## ZrHf2S2Se4 (space group P3m1)
r2SCAN+D3(BJ) results
hole conductivity effective mass (directional harmonic mean): 0.290 m0

## ZnHgCd2S4 (space group Cm)
PBEsol results
hole conductivity effective mass (directional harmonic mean): 0.271 m0
relative energy taking the Pm atomic ordering with 62% unlike-species pairs as zero: -5.100 meV per atom

## Pb2HgBr4 (space group C2/m)
vdW-DF3-opt2 results
hole conductivity effective mass (directional harmonic mean): 0.342 m0

## BiAlMg2O6 (space group R3)
PBEsol+D3 results
hole conductivity effective mass (directional harmonic mean): 1.943 m0

## Nb2LuLaO8 (space group I-4)
HLE17 results
remark: doubtful
hole conductivity effective mass (directional harmonic mean): 2.678 m0

## C12H8N2O4 (space group P-1), external pressure of 2 GPa
LDA results
remark: doubtful
hole conductivity effective mass (directional harmonic mean): 5.448 m0

## C17H22B10 (space group P-1)
r2SCAN+D4 results
remark: doubtful: the cell isn't fully relaxed
hole conductivity effective mass (directional harmonic mean): 5.786 m0

## GaB3N2P2 (space group Imm2)
SOGGA results
hole conductivity effective mass (directional harmonic mean): 1.306 m0

## hafnium(IV) sulfide (space group Pca2_1)
r2SCAN results
hole conductivity effective mass (directional harmonic mean): 0.392 m0

## C20H8Se2 (space group P2_1/c)
rVV10 results
hole conductivity effective mass (directional harmonic mean): 3.798 m0

## LiYPtSn (space group F-43m)
WC results
hole conductivity effective mass (directional harmonic mean): 0.258 m0

## Cd2Zn8Se3S5Te2 (space group C2)
PBEsol results
hole conductivity effective mass (directional harmonic mean): 0.484 m0
excess enthalpy over a mechanical mixture of Imm2 CdZn4Se4Te and Imm2 CdZn4S4Te: 6.547 meV per atom

## YAcRb2Te2S2 (space group P2/m)
LDA results
hole conductivity effective mass (directional harmonic mean): 0.404 m0

## Ga4AlAs5 (space group I-4), +1% biaxial strain in the (001) plane
PBEsol results
hole conductivity effective mass (directional harmonic mean): 0.090 m0
strain energy per atom: 1.447 meV per atom
average in-plane normal stress (+ tensile, − compressive): 1.062 GPa

## Hg4PbS3Se2 (space group Imm2)
r2SCAN results
hole conductivity effective mass (directional harmonic mean): 0.167 m0

## Al2Zn3S5Se (space group R3)
AM05 results
hole conductivity effective mass (directional harmonic mean): 1.265 m0

## CdHe2HfF6 (space group Fm-3m)
r2SCAN results
remark: doubtful
hole conductivity effective mass (directional harmonic mean): 0.982 m0

## Cd4PbSe5 (space group Imm2)
LDA results
hole conductivity effective mass (directional harmonic mean): 2.224 m0

## Hg3MgS4 (space group P3m1)
GLLB-SC results
hole conductivity effective mass (directional harmonic mean): 0.235 m0

## Al2Ga5InP2As6 (space group Fmm2), (001) plane strained biaxially by -4.5%
r2SCAN results
hole conductivity effective mass (directional harmonic mean): 0.190 m0
strain energy per atom: 39.20 meV per atom
average in-plane normal stress (+ tensile, − compressive): -6.425 GPa

## CdZnC2N4 (space group R-3m), superlattice with a 1 + 1 repeat
PBEsol results
remark: doubtful
hole conductivity effective mass (directional harmonic mean): 0.674 m0

## carbon diselenide (space group Pa-3), external pressure of 1.5 GPa
LDA results
hole conductivity effective mass (directional harmonic mean): 0.693 m0

## LiSbS2 (space group Pnma)
rVV10 results
remark: doubtful
hole conductivity effective mass (directional harmonic mean): 1.066 m0

## AlGaCaS4 (space group Cmcm)
LDA results
hole conductivity effective mass (directional harmonic mean): 1.233 m0